Calculated properties

We ran r²SCAN on Ti₃Rh₅ (space group Pbam, #55) and found that its unit cell volume (16 atoms) is 229.6 Å³.

When CaMnPH (space group P63mc) is calculated with SevenNet-l3i5 (machine-learned potential) (remark: not the ground state), the unit cell volume is 127.6 Å³ and the number of atoms in the cell is 8.

When MgCdTe₂ (space group I4̄2d, #122) is calculated with r²SCAN, the unit cell volume is 551.8 Å³ and the number of formula units Z is 4.

When Eu₂RuH₆ (space group Fm3̄m, #225) is calculated with r²SCAN, the unit cell volume is 416.9 Å³, the number of atoms in the cell is 36 and the volume per atom is 11.58 Å³.

We ran HSE on Rh₂Cd₃AuZn₆ (space group I4mm, #107) and found that its unit cell volume (Z = 2) is 389.0 Å³ and its volume per atom is 16.21 Å³.

When TaTi₃C₄ (space group Pm3̄m, #221) is calculated with GGA-PBE, the unit cell volume is 83.80 Å³ and the number of formula units Z is 1.

When LiGaSiSe₄ (space group I4̄, #82) is calculated with r2SCAN+rVV10, the unit cell volume (Z = 2) is 331.4 Å³ and the volume per atom is 23.67 Å³.

We ran r²SCAN on MnGaAsTe (space group P4̄m2, #115) and found that its unit cell volume (8 atoms) is 208.7 Å³.